SnMgLaCa (space group F-43m) was studied in r2SCAN meta-GGA, where its modulus of elasticity in shear equals 21.0 GPa, its tensile modulus equals 53.6 GPa, its Poisson's ratio (μ) equals 0.28, its theoretical density equals 4.52 g cm⁻³, its bulk modulus −V(∂P/∂V) equals 40.2 GPa and its universal elastic anisotropy index equals 4.1.

Within r2SCAN meta-GGA, FeW₂B₂ (space group P4/mbm) is found to have a modulus of elasticity in shear of 199 GPa and a tensile modulus of 493 GPa.

AuAg₄La₅ (space group P4/mmm) was studied in r2SCAN meta-GGA, where its modulus of elasticity in shear equals 18.5 GPa, its tensile modulus equals 50.2 GPa, its Poisson's ratio (μ) equals 0.36, its theoretical density equals 7.96 g cm⁻³, its bulk modulus −V(∂P/∂V) equals 57.7 GPa and its universal elastic anisotropy index equals 0.18.

Within r2SCAN+U, rhombohedral Fe₂S₃O₁₂ is found to have a modulus of elasticity in shear of 35.6 GPa, a tensile modulus of 86.9 GPa, a Poisson's ratio (μ) of 0.22, a theoretical density of 3.02 g cm⁻³, a bulk modulus −V(∂P/∂V) of 51.4 GPa and a universal elastic anisotropy index of 0.48. As measured, it has a density of 3.097 g/cm³.

Within r2SCAN meta-GGA, Zn₂₃Pd₃ (space group P-6) is found to have a modulus of elasticity in shear of 45 GPa and a tensile modulus of 119 GPa.

Within r2SCAN meta-GGA, BiAuNi (space group F-43m) is found to have a modulus of elasticity in shear of 23.0 GPa, a tensile modulus of 64.4 GPa, a Poisson's ratio (μ) of 0.40, a theoretical density of 13 g cm⁻³, a bulk modulus −V(∂P/∂V) of 107 GPa and a universal elastic anisotropy index of 0.20.

Na₂Rb (space group P6₃/mmc) was studied in r2SCAN meta-GGA, where its modulus of elasticity in shear equals 3 GPa and its tensile modulus equals 7 GPa.

CdCu₂GeS₄ (space group I-42m) was studied in r2SCAN meta-GGA, where its modulus of elasticity in shear equals 29.8 GPa, its tensile modulus equals 79.2 GPa, its Poisson's ratio (μ) equals 0.33, its theoretical density equals 4.62 g cm⁻³, its bulk modulus −V(∂P/∂V) equals 77.2 GPa and its universal elastic anisotropy index equals 0.92. When CdCu2GeS4 (orthorhombic, Pmn21) is measured, the density is 4.6067 g/cm³ (from X-ray cell).

NiFeSi (space group P6₃/mmc) was studied in r2SCAN meta-GGA, where its modulus of elasticity in shear equals 61.1 GPa, its tensile modulus equals 166 GPa, its Poisson's ratio (μ) equals 0.36, its theoretical density equals 7.07 g cm⁻³, its bulk modulus −V(∂P/∂V) equals 194 GPa and its universal elastic anisotropy index equals 1.1.

NbTlF₆ (space group Fm-3m) was studied in r2SCAN meta-GGA, where its modulus of elasticity in shear equals 3.8 GPa, its tensile modulus equals 10.5 GPa, its Poisson's ratio (μ) equals 0.38, its theoretical density equals 3.26 g cm⁻³, its bulk modulus −V(∂P/∂V) equals 14.9 GPa and its universal elastic anisotropy index equals 27.

LaCN₂Cl (space group P2₁/m) was studied in r2SCAN meta-GGA, where its modulus of elasticity in shear equals 38.5 GPa, its tensile modulus equals 100 GPa, its Poisson's ratio (μ) equals 0.30, its theoretical density equals 4.43 g cm⁻³, its bulk modulus −V(∂P/∂V) equals 79.4 GPa and its universal elastic anisotropy index equals 0.78.

Within r2SCAN meta-GGA, GaAg₃Ba₂ (space group Imm2) is found to have a modulus of elasticity in shear of 12.2 GPa, a tensile modulus of 33.1 GPa, a Poisson's ratio (μ) of 0.35, a theoretical density of 6.23 g cm⁻³, a bulk modulus −V(∂P/∂V) of 35.2 GPa and a universal elastic anisotropy index of 0.39.